DFT results

When Na$_{3}$Ni$_{3}$AsO$_{8}$ [P-1, No. 2] is calculated with r²SCAN+U, the Weiss temperature is 20 K. When In$_{4}$Se$_{3}$(010) with a Cd(10-10) overlayer is calculated with r²SCAN+rVV10 (remark: this method failed a lab check: work of separation), the ideal work of separation is 0.362 J m⁻². When LaCrTiO$_{6}$ [P-31c, No. 163] is calculated with r²SCAN+U, the net magnetic moment μ is 0.11 μB/atom. We ran HSE06+SOC on BaSrMgBi$_{2}$ [Cmc2$_{1}$, No. 36] and found that its intrinsic Seebeck coefficient at 600 K is -21 uV/K and its intrinsic Seebeck coefficient at 900 K is -35 uV/K.